Simulation summary

crystal  symmetry  theory  shear modulus (Hill average) [GPa]  Young's modulus (Hill average) [GPa]  elastic constant C11 [GPa]  elastic constant C12 [GPa]  elastic constant C13 [GPa]  elastic constant C33 [GPa]
ScAl₃Ga₂N₆  P3m1  MACE-MPA-0+D3(BJ) (machine-learned potential)  75.91  198.6  311.9  117.2  97.22  304.1